DFT results

Compound  Symmetry  Case  Functional  Copper interstitial migration energy along the most favorable pathway (HSE06) [eV]
CaSiN  P-3m1, trigonal  ion: Cu, by: interstitial, directions: 1  a search for hops corrected in HSE06 (with a learned potential, which alone relaxed some or all structures)  2.328
orthorhombic CaHfO3  Pnma  ion: Cu, by: interstitial, directions: 1  a search for hops corrected in HSE06 (with a learned potential, which alone relaxed some or all structures)  0.51